With DFT-r2SCAN, we obtain for GaAlBi (P-1) a hyperbolic bandwidth of 0.00 eV and a ⟨ε2^inter⟩ (800–2500 nm) of 64.